Compound & Space group & System & lab value & Functional & Remark & Result \\
\hline
As2 Ba2 Hg1 & No. 36 & (001)-plane biaxial strain: -2.4%, cell clamped out of plane & - & evGW@r2SCAN & - & theoretical smallest direct gap 0.533 eV \\
rock-salt ThC & Fm-3m & - & a = 5.346 Å (fcc) & r2SCAN-L & - & lattice constant a 5.360 Å \\
Cd1 Mg1 Se3 Zn1 & No. 186 & - & - & DFT-LDA & - & volume 25 Å³/atom \\
Ir2 Ru1 Ti3 & No. 123 & - & - & r2SCAN meta-GGA & - & permittivity at 633 nm (ε1) 19; permittivity at 633 nm (ε2) 25 \\
Ir1 Sc1 Y1 & No. 62 & 193Ir Mössbauer spectroscopy & - & r2SCAN meta-GGA & - & isomer shift against Ir metal (Ir) 2.50 mm/s \\
LaGaIrO6 & P-31c & - & - & r2SCAN meta-GGA & - & electrons per atom (filled shells, Ga 4p) 0.7; band centre from the valence band top (filled shells, Ga 4p) -4.23 eV; electrons per atom (filled shells, Ir 5d) 6.0; band centre from the valence band top (filled shells, Ir 5d) -4.86 eV; electrons per atom (filled shells, O 2p) 4.8; band centre from the valence band top (filled shells, O 2p) -2.93 eV \\
Br4 Ni1 Rb1 Tl1 & No. 11 & - & - & r2SCAN+U+rVV10 & - & hole mass (at 11° from a) 1.3 m_e; hole mass (at 11° from the normal to the ab plane) 4.1 m_e; hole mass (along b) 4.8 m_e \\
double perovskite Ba₂CaOsO₆ & - & - & - & r2SCAN meta-GGA & - & nearest neighbours (Os–O) 1.92 Å; nearest neighbours (Ca–O) 2.26 Å; nearest neighbours (Ba–O) 2.96 Å \\
TiSnTaS6 & P3m1 & +1% uniaxial strain along [11-20] & - & optB88-vdW & - & density of states within about 0.2 eV of the Fermi level 0.332 states/eV per atom; energy relative to the unstrained cell 0.918 meV/atom; uniaxial stress, positive in tension 1.294 GPa \\
Br2 Cl4 Cs2 Hf1 & No. 139 & - & - & r2SCAN+D3(BJ)-ATM & doubtful & mean electron mass 1.75 m_e \\
Ba2CaAg6 & P6/mmm & - & - & r2SCAN meta-GGA & - & permittivity at 633 nm (ε1) -8.9; permittivity at 633 nm (ε2) 13 \\
cubic spinel zinc indate & - & v_O center & - & HSE06 hybrid DFT & further charges may be stable & transition level above valence band (+2/+1) 2.31 eV; transition level below conduction band (+2/+1) 0.64 eV; transition level above valence band (+1/0) 2.57 eV; transition level below conduction band (+1/0) 0.38 eV \\
Ti3NiIr2ZnAl2 & Amm2 & - & - & r2SCAN meta-GGA & - & interband ε2 (3 eV) 18; interband ε2 (5 eV) 10 \\
CeCm₄O₁₀ & No. 139 & - & - & r2SCAN meta-GGA & - & unscreened plasma energy of free electrons 1.85 eV; least unscreened plasma energy over polarisations 1.05 eV; lowest plasmon 15.61 eV; sunlight absorbed by an opaque piece 74 %; daylight through a 10 nm film 68 %; width of hyperbolic range 0.00 eV \\
P4/mmm MnPd(001) on P21/c Ca3WO6(001) & - & - & - & r2SCAN+rVV10 & this method failed a lab check: work of separation & work of separation 1.21 J/m² \\
(102) Be1 Hg1 S2 surface & No. 122 & S termination above Hg₂Be₂S₂ & - & r2SCAN meta-GGA & - & outer atoms move out from slab middle (S) 0.10 Å \\